Simulation summary

- ThCr2Si2-type HoIr2Si2: DFT (r2SCAN) (remark: 4f levels left out) energy above the ground-state hull 0.0 meV atom⁻¹, Fermi-level density of states 0.35 per eV per atom, unrenormalized Sommerfeld coefficient γ_0 4.15 mJ/(mol K²), D_calc 12.39 g cm⁻³, formation energy with SOC -1.163 eV atom⁻¹